- tetragonal magnesium tin nitride (space group I4̄2d, No. 122): DFT-r2SCAN volume of the conventional unit cell 223.2 Å³, number of atoms in the cell 16, volume per atom 13.95 Å³
- orthorhombic Sc₅ZrGa₆ (space group Cmmm, No. 65): DFT-r2SCAN volume of the conventional unit cell (Z = 2) 448.6 Å³, volume per atom 18.69 Å³
- orthorhombic Ni₂Pt₇ (space group Fmmm, No. 69): PET-OMat-S (machine-learned potential) unit-cell volume 527.3 Å³, number of formula units Z 4
- LiSeAsS (space group Pm): DFT-PBEsol unit cell volume 78.89 Å³, number of atoms in the cell 4
- tetragonal Co₄Fe₃Ni (space group P4̄m2, No. 115): MEAM (force field) cell volume V 91.00 Å³, number of atoms in the cell 8
- bixbyite-type diiron trioxide: DFT-r2SCAN (remark: doubtful) unit cell volume (80 atoms) 844.0 Å³
- orthorhombic HfNi₂Si₂ (space group Fmmm, No. 69): DFT-PBEsol cell volume V 264.5 Å³, number of atoms in the cell 20
- rhombohedral Th₂S₂SeH₂ (space group R3̄m, No. 166): r²SCAN+D3(BJ) volume of the conventional unit cell (hexagonal axes) 429.7 Å³, number of atoms in the cell 21